Computed values

Rb2CuClF3 in Aea2; r²SCAN+U; site moments (Cu): 0.75 μB; site moments (Cl): 0.05 μB
tetragonal VPdPt2 in #123; r²SCAN; site moments (V): 1.64 μB; site moments (Pd): -0.13 μB; site moments (Pt): -0.15 μB
tetragonal ScZrZnAl in #99; r²SCAN; site moments (Sc): 0.07 μB
monoclinic CuFe2(P2O7)2 in #14; r²SCAN+U; site moments (Cu): -0.69 μB; site moments (Fe): 4.03 μB
tetragonal MgNiPt2 in #139; r²SCAN; site moments (Ni): 1.06 μB; site moments (Pt): 0.19 μB
tetragonal CePt3B in #99; r²SCAN; site moments (Ce): 0.86 μB
tetragonal Zr4Zn in #87; r²SCAN; site moments (Zr): 0.07 μB
rhombohedral CsIn2NpCl6 in #146; r²SCAN+U; site moments (Np): 3.69 μB
YMgSe2 in R3m; r²SCAN; site moments (Y): 0.34 μB
tetragonal ScZr2Co in #99; r²SCAN; site moments (Sc): -0.14 μB; site moments (Co): 1.45 μB